DFT results

crystal  space group  system  method  a-axis lattice constant [Å]  b-axis lattice constant [Å]  unit cell dimension c [Å]  average distance from the impurity site to the 4 nearest atoms [Å]  change in average atomic volume [%]
Sr2MgAu3Al4  C222  Tl-for-Al substitution (Tl_Al) (site 1 of 3), 1 of 12 replaced  DFT-r2SCAN  6.347  6.326  11.06  2.811  1.909